| Compound | Space group | System | Method | Remark | Result |
|---|---|---|---|---|---|
| ZnV2O6 | Pbcn | Al on Zn's site | r2SCAN with HSE06 band edges | further charges may be stable | zero-phonon line (ZPL) for hole capture at q = 0 2.97 eV; Franck-Condon shift d_FC for capture of a hole by a center of charge 0 0.59 eV; mean phonon energy E_ph for capture of a hole by the 0 charge state 77 meV; lower-bound estimate of the Huang–Rhys parameter S for hole trapping in charge state 0 7.7; classical barrier height E_b for nonradiative h⁺ capture at q = 0 2.38 eV; E_em (radiative h⁺ capture, initial charge 0) 2.38 eV |
| Ag2MnGeS4 | I-42m | - | r2SCAN meta-GGA | - | second-order elastic constant C11 74.1 GPa; second-order elastic constant C12 55.8 GPa; second-order elastic constant C13 53.9 GPa; second-order elastic constant C33 82.8 GPa; second-order elastic constant C44 20.0 GPa; second-order elastic constant C66 26.5 GPa |
| R-3m SrCN2(01-12) on R-3m CaCN2(11-20) | - | - | r2SCAN+rVV10 with HSE06 band edges | - | barrier height for holes going from the film to the substrate 0.28 eV; barrier height for electrons going from the substrate to the film -0.16 eV |
| Ag2MgSnSe4 | I-42m | - | r2SCAN + spin-orbit coupling | The undoped crystal's own electrons and holes change the coefficient by 10 μV/K or more up to 10¹⁸ per cm³ at 600 K and up to 10¹⁹ at 900 K, and the second set's often at heavier doping and lower temperature too. Those values, of which some even have their sign reversed, hang on the gap, and on giving electrons and holes the same relaxation time. r2SCAN usually makes a gap too narrow. HSE06 gives these bands a gap of 0.97 eV | carrier concentration n = p in the undoped material at 300 K 1e+15 per cm³; carrier concentration n = p in the undoped material at 600 K 2.7e+17 per cm³; carrier concentration n = p in the undoped material at 900 K 2.5e+18 per cm³ |